Computed values

We ran r2SCAN+U on Ba2CuMgNi2F14 (P-1) and found that its energy above hull is 38 meV/atom, its states at Fermi level is 0.14 per eV per atom, its unenhanced Sommerfeld coefficient is 6.8 mJ/(mol K²) and its density is 4.90 g/cm³.
We ran DFT (r2SCAN) on tetragonal YTi₂CoIr (I4mm, #107) and found that its energy above hull is 94 meV/atom, its cohesive energy is 5.62 eV/atom, its states at Fermi level is 0.68 per eV per atom, its unenhanced Sommerfeld coefficient is 8.00 mJ/(mol K²), its density is 8.09 g/cm³ and its formation energy with spin-orbit coupling is -0.557 eV/atom.
When orthorhombic Sc₃Hf₂In₃ (Immm, #71) is calculated with DFT (r2SCAN), the energy above hull is 62 meV/atom, the cohesive energy is 4.36 eV/atom, the states at Fermi level is 0.62 per eV per atom, the unenhanced Sommerfeld coefficient is 11.60 mJ/(mol K²), the density is 7.75 g/cm³ and the formation energy with spin-orbit coupling is -0.359 eV/atom.
We ran DFT (r2SCAN) on tetragonal La₂MgAu₃Ga₄ (P4̄m2, #115) and found that its energy above hull is 35 meV/atom, its cohesive energy is 3.84 eV/atom, its states at Fermi level is 0.43 per eV per atom, its unenhanced Sommerfeld coefficient is 10.2 mJ/(mol K²), its density is 9.22 g/cm³ and its formation energy with spin-orbit coupling is -0.748 eV/atom.
We ran DFT (r2SCAN) on Mg8Rh2Ag (Cmmm) and found that its energy above hull is 67 meV/atom, its cohesive energy is 2.72 eV/atom, its states at Fermi level is 0.45 per eV per atom, its unenhanced Sommerfeld coefficient is 11.7 mJ/(mol K²) and its density is 4.07 g/cm³.
We ran DFT (r2SCAN) on La2Al3Ge2 (C2/m) and found that its energy above hull is 145 meV/atom, its cohesive energy is 4.31 eV/atom, its states at Fermi level is 0.38 per eV per atom, its unenhanced Sommerfeld coefficient is 6.23 mJ/(mol K²) and its density is 5.33 g/cm³.
When MgSc5Se6 (C2/m) is calculated with DFT (r2SCAN), the energy above hull is 61 meV/atom, the cohesive energy is 4.80 eV/atom, the states at Fermi level is 0.47 per eV per atom, the unenhanced Sommerfeld coefficient is 13.4 mJ/(mol K²) and the density is 4.91 g/cm³.
When cubic AgHf₂S₄ (Fd3̄m, #227) is calculated with DFT (r2SCAN), the energy above hull is 98 meV/atom, the cohesive energy is 5.36 eV/atom, the states at Fermi level is 0.46 per eV per atom, the unenhanced Sommerfeld coefficient is 7.56 mJ/(mol K²), the density is 6.54 g/cm³ and the formation energy with spin-orbit coupling is -1.444 eV/atom.
We ran r2SCAN+rVV10 on monoclinic Li₂MgUTe₄ (P2/m, #10) and found that its energy above hull is 42 meV/atom, its cohesive energy is 3.68 eV/atom, its states at Fermi level is 0.23 per eV per atom, its unenhanced Sommerfeld coefficient is 4.40 mJ/(mol K²), its density is 5.94 g/cm³ and its formation energy with spin-orbit coupling is -1.045 eV/atom.
When orthorhombic La₅Pd (Cmmm, #65) is calculated with DFT (r2SCAN), the energy above hull is 68 meV/atom, the cohesive energy is 4.19 eV/atom, the states at Fermi level is 1.23 per eV per atom, the unenhanced Sommerfeld coefficient is 17.46 mJ/(mol K²) and the density is 6.63 g/cm³.
We ran DFT (r2SCAN) on cubic Ca₂MgAl (Fm3̄m, #225) and found that its energy above hull is 35 meV/atom, its cohesive energy is 2.53 eV/atom, its states at Fermi level is 0.48 per eV per atom, its unenhanced Sommerfeld coefficient is 4.48 mJ/(mol K²) and its density is 1.96 g/cm³.
We ran DFT (r2SCAN) on V2NiGa (Immm) and found that its energy above hull is 1 meV/atom, its cohesive energy is 4.51 eV/atom, its states at Fermi level is 0.67 per eV per atom, its unenhanced Sommerfeld coefficient is 6.32 mJ/(mol K²) and its density is 7.46 g/cm³.
We ran DFT (r2SCAN) on L10 CrPt (P4/mmm, #123) and found that its energy above hull is 0.0 meV/atom, its cohesive energy is 5.06 eV/atom, its states at Fermi level is 0.55 per eV per atom, its unenhanced Sommerfeld coefficient is 2.60 mJ/(mol K²), its density is 14.36 g/cm³ and its formation energy with spin-orbit coupling is -0.467 eV/atom.
When orthorhombic La₂ZrCu (Cmmm, #65) is calculated with DFT (r2SCAN), the energy above hull is 84 meV/atom, the cohesive energy is 4.37 eV/atom, the states at Fermi level is 0.93 per eV per atom, the unenhanced Sommerfeld coefficient is 8.76 mJ/(mol K²) and the density is 6.52 g/cm³.
We ran DFT (r2SCAN) on tetragonal W₄Mn (I4/m, #87) and found that its energy above hull is 136 meV/atom, its cohesive energy is 6.88 eV/atom, its states at Fermi level is 0.87 per eV per atom, its unenhanced Sommerfeld coefficient is 10.30 mJ/(mol K²), its density is 17.1 g/cm³ and its formation energy with spin-orbit coupling is 0.146 eV/atom.
When orthorhombic U₂CoC₂H (Immm, #71) is calculated with DFT (r2SCAN), the energy above hull is 0.0 meV/atom, the cohesive energy is 5.83 eV/atom, the states at Fermi level is 0.79 per eV per atom, the unenhanced Sommerfeld coefficient is 11.10 mJ/(mol K²), the density is 12.38 g/cm³ and the formation energy with spin-orbit coupling is -0.335 eV/atom.